Simulation summary

## Fr3Bi (Fm-3m)
r²SCAN results
formation energy: -0.42 eV per atom

## Ba5PBr5 (#12)
r2SCAN+rVV10 results
formation energy: -2.02 eV per atom

## FeNaK2O3 (#2)
r²SCAN results
formation energy: -1.64 eV per atom

## Al5Ru6Ge (#65)
r²SCAN results
formation energy: -0.66 eV per atom

## SnMn2Tl3Cl9 (#164)
r2SCAN+U+rVV10 results
formation energy: -1.32 eV per atom

## Al2Ga2IrCa (#51)
r²SCAN results
formation energy: -0.63 eV per atom

## Nb3C (#59)
r²SCAN results
formation energy: -0.36 eV per atom

## AlCaCl6 (#225)
HSE06 results
remark: doubtful: it includes the strain energy of another functional's geometry
formation energy: -1.47 eV per atom

## GaY2Te (#63)
r²SCAN results
formation energy: -1.21 eV per atom

## Hf2Ti2Te3S3Se2 (P1)
LDA results
remark: doubtful: it includes the strain energy of another functional's geometry
formation energy: -1.22 eV per atom

## B2 YAu (Pm-3m)
r²SCAN results
formation energy: -0.92 eV per atom

## Rb2CsAsF6 (#14)
r²SCAN results
formation energy: -2.64 eV per atom

## Co3FeZr4 (#139)
r²SCAN results
formation energy: -0.26 eV per atom

## Fe4La3SrO12 (#6)
r2SCAN+U results
formation energy: -2.69 eV per atom

## Bi4As2S3 (#166)
r2SCAN+rVV10 results
formation energy: -0.21 eV per atom

## SnHg2GeP4 (#82)
mBEEF results
formation energy: 0.02 eV per atom